| crystal | space group | case | functional | remark | result |
|---|---|---|---|---|---|
| titanium dioxide(B) | - | Al on the Ti site (Al_Ti), 4i position, fractional coordinates 0.19, 0, 0.78 | r2SCAN with HSE06 band edges | further charges may be stable | E_ZPL (electron capture, initial charge 0) 3.24 eV; reorganization energy for electron capture by the q = 0 defect 1.40 eV; mean phonon energy Eph for capture of an electron by the 0 charge state 65 meV; lower bound on the electron–phonon coupling strength (Huang–Rhys S) for electron capture at defect charge 0 21.4; classical electron capture barrier for charge state 0 0.61 eV; PL band maximum ħω_max for radiative capture of a CBM electron in charge state 0 1.85 eV |
| Ca4Nb2O9 | P21/c, #14 | N on the O site (N_O), on the 4e position, fractional coordinates 0.48, 0.21, 0.22 | r2SCAN with HSE06 band edges | further charges may be stable | E_ZPL (electron capture, initial charge 0) 2.87 eV; reorganization energy for electron capture by the q = 0 defect 1.32 eV; mean phonon energy Eph for capture of an electron by the 0 charge state 58 meV; lower bound on the electron–phonon coupling strength (Huang–Rhys S) for electron capture at defect charge 0 22.8; classical electron capture barrier for charge state 0 0.45 eV; PL band maximum ħω_max for radiative capture of a CBM electron in charge state 0 1.55 eV |
| Mg5(BO3)3F | Pnma | F on O's site, site 8d at 0.01 0.14 0.81 | r2SCAN with HSE06 band edges | - | ZPL energy for hole capture by the -1 charge state 4.65 eV; structural relaxation energy after a defect of charge -1 captures a hole 1.98 eV; average phonon energy for hole capture in charge state -1 114 meV; lower bound on the electron–phonon coupling strength (Huang–Rhys S) for hole capture at defect charge -1 17.4; classical NMP hole-capture barrier (initial charge state -1) 0.90 eV; vertical emission energy for radiative hole capture by the -1 state 2.67 eV |
| ZrO2 (zirconia) | P42/nmc, #137 | vanadium on the Zr site | HSE06 | - | E_ZPL (electron capture, initial charge 0) 3.00 eV; reorganization energy for electron capture by the q = 0 defect 1.41 eV; mean phonon energy Eph for capture of an electron by the 0 charge state 71 meV; lower bound on the electron–phonon coupling strength (Huang–Rhys S) for electron capture at defect charge 0 19.8; classical electron capture barrier for charge state 0 0.45 eV; PL band maximum ħω_max for radiative capture of a CBM electron in charge state 0 1.60 eV |
| ZnTe (zinc telluride) | - | Hf on the Zn site (Hf_Zn) | r2SCAN+rVV10 with HSE06 band edges | - | E_ZPL (electron capture, initial charge +2) 1.34 eV; reorganization energy for electron capture by the q = +2 defect 0.15 eV; mean phonon energy Eph for capture of an electron by the +2 charge state 19 meV; PL band maximum ħω_max for radiative capture of a CBM electron in charge state +2 1.19 eV |
| TlTaS3 | Pnma | interstitial S | r2SCAN with HSE06 band edges | further charges may be stable | E_ZPL (electron capture, initial charge +1) 0.60 eV; reorganization energy for electron capture by the q = +1 defect 0.54 eV; mean phonon energy Eph for capture of an electron by the +1 charge state 30 meV; lower bound on the electron–phonon coupling strength (Huang–Rhys S) for electron capture at defect charge +1 18.2; classical electron capture barrier for charge state +1 0.00 eV |
| O24Ti7Zr5 | Pc, #7 | Nb on the Ti site (Nb_Ti), Wyck. 2a, frac. coords. 0.35 0.08 0.75 | r2SCAN with HSE06 band edges | - | ZPL energy for hole capture by the 0 charge state 4.11 eV; structural relaxation energy after a defect of charge 0 captures a hole 0.58 eV; average phonon energy for hole capture in charge state 0 85 meV; lower bound on the electron–phonon coupling strength (Huang–Rhys S) for hole capture at defect charge 0 6.8; classical NMP hole-capture barrier (initial charge state 0) 5.32 eV; vertical emission energy for radiative hole capture by the 0 state 3.52 eV |
| CrVO4-type indium vanadate | - | native O interstitial (O_i) | r2SCAN with HSE06 band edges | - | E_ZPL (electron capture, initial charge +1) 3.02 eV; reorganization energy for electron capture by the q = +1 defect 1.21 eV; mean phonon energy Eph for capture of an electron by the +1 charge state 76 meV; classical electron capture barrier for charge state +1 0.67 eV; PL band maximum ħω_max for radiative capture of a CBM electron in charge state +1 1.81 eV; spectral width of the emission at T = 300 K (e⁻ capture, initial q = +1) 0.75 eV |
| m-lanthanum niobate | - | Cl on the O site (Cl_O), 8f site, fractional coordinates 0.24, 0.47, 0.18 | r2SCAN with HSE06 band edges | further charges may be stable | ZPL energy for hole capture by the 0 charge state 3.82 eV; structural relaxation energy after a defect of charge 0 captures a hole 0.95 eV; average phonon energy for hole capture in charge state 0 71 meV; lower bound on the electron–phonon coupling strength (Huang–Rhys S) for hole capture at defect charge 0 13.3; classical NMP hole-capture barrier (initial charge state 0) 2.18 eV; vertical emission energy for radiative hole capture by the 0 state 2.87 eV |
| Mg2P4SiSn | I-4, #82 | Ni on the Sn site (Ni_Sn) | r2SCAN with HSE06 band edges | - | E_ZPL (electron capture, initial charge 0) 1.50 eV; reorganization energy for electron capture by the q = 0 defect 0.21 eV; mean phonon energy Eph for capture of an electron by the 0 charge state 37 meV; lower bound on the electron–phonon coupling strength (Huang–Rhys S) for electron capture at defect charge 0 5.8; classical electron capture barrier for charge state 0 1.92 eV; PL band maximum ħω_max for radiative capture of a CBM electron in charge state 0 1.28 eV |
| Ca4GeN4 | P21/c | interstitial N | r2SCAN with HSE06 band edges | - | ZPL energy for hole capture by the 0 charge state 1.28 eV; structural relaxation energy after a defect of charge 0 captures a hole 0.71 eV; average phonon energy for hole capture in charge state 0 67 meV; lower bound on the electron–phonon coupling strength (Huang–Rhys S) for hole capture at defect charge 0 10.5; classical NMP hole-capture barrier (initial charge state 0) 0.12 eV; vertical emission energy for radiative hole capture by the 0 state 0.58 eV |
| aragonite CaCO3 | Pnma | interstitial O | r2SCAN with HSE06 band edges | - | E_ZPL (electron capture, initial charge -1) 3.22 eV; reorganization energy for electron capture by the q = -1 defect 2.05 eV; mean phonon energy Eph for capture of an electron by the -1 charge state 91 meV; lower bound on the electron–phonon coupling strength (Huang–Rhys S) for electron capture at defect charge -1 22.7; classical electron capture barrier for charge state -1 0.16 eV |